compound & symmetry & functional & result \\
\hline
Cs2NaBiI6 & No. 225 & GGA-PBE & cell volume 1962 Å³; number of atoms in the cell 40; volume per atom 49.06 Å³ \\
NiCuSn$_2$ & P2$_1$/m, monoclinic & HSE & unit cell volume 136.9 Å³; number of atoms in the cell 8; volume per atom 17.11 Å³ \\